DFT results

Q: What does r2SCANh give for HgIn16Ge7S32 in C2/m?
A: The ΔH_f is -0.56 eV atom⁻¹.

Task: estimate the r2SCAN+DMFT at 600 K with a fixed double counting, paramagnetic result for Ti₂Cr₃Pt₃ in No. 47 (double counting: fixed, bands: r2scan, kelvin: 600).
Answer: charge gap of the paramagnetic DMFT solution 0.0 eV, DMFT persistent local moment 2.65 μ_B and instantaneous local moment from dynamical mean-field theory 3.147 μ_B

Q: What does r2SCAN give for Nb₁₀Ga₃Sn₃ in No. 42?
A: The N(E_F) with SOC is 0.64 per eV per atom.

Q: What does r2SCAN give for BaCuSi2O6 in I41/acd?
A: The calculated E_g is 1.96 eV.

Q: What does BEEF-vdW give for the (11-20) surface of Ni3Cu in R-3m (7.4 Å film) (remark: doubtful: it includes the strain energy of another functional's geometry)?
A: The surface formation energy is 2.07 J/m2.

Task: estimate the r2SCAN result for AcRhRuO₆ in No. 149.
Answer: magnitude of the Rh spin magnetic moment with spin-orbit coupling 0.31 μ_B, magnitude of the Ru spin magnetic moment with spin-orbit coupling 1.38 μ_B and total spin magnetization with SOC 2.00 μB per formula unit

Q: What does r2SCAN+rVV10 give for PdBrF in No. 166?
A: The CBM effective mass is 1.20 m_e.

Q: What does r2SCAN+rVV10 with HSE06 band edges give for S on Se's site in Ag2SnSeS2 in Cmc21 (in the growth that favours it most)?
A: The defect formation energy with E_F halfway between the VBM and CBM is 0.06 eV.